Simulation summary

Ba₂LaAuO₆ (space group R3̄, no. 148) by r2SCAN => volume of the unit cell (hexagonal axes) 476.1 Å³, number of formula units Z 3
TaPt2B (space group P63/mmc) by r2SCAN => volume of the unit cell (8 atoms) 111.4 Å³, volume per atom 13.92 Å³